Calculated properties

C₂₆H₂₉NO₆ (P1) by r2SCAN+rVV10 → conduction-band density-of-states effective mass 11 mₑ, effective conduction band density of states (300 K) 9.2e+20 per cm³, energy separation to the next conduction band 0.10 eV, density-of-states mass m_d* for holes 19 mₑ, N_V (300 K) 2.1e+21 per cm³, energy separation ΔE to the next valence band 0.38 eV
Ca₃PIBr₂ (P4/mmm) by rMS-RPBEl → computed smallest direct gap 1.942 eV